First-principles data

Compound  Space group  Method  Result
CdIn2Sn2  P-3m1  r²SCAN+rVV10  total magnetization per formula unit 0.00 μ_B
monoclinic GaCrO₃  C2/c  r²SCAN+U  total spin moment 0.00 μB/formula unit